Task: estimate the PBEsol result for the hafnium nickel silicide HfNi2Si2 (space group I4/mmm) (+1% axial strain in the [001] direction).
Answer: e-ph resistivity at 300 K (I ∥ ab) 15.31 uOhm cm, phonon-limited resistivity along the c axis at 300 K 8.379 uOhm cm, e-ph coupling constant 0.281 and electronic MFP λ_e (T = 300 K) 8.874 nm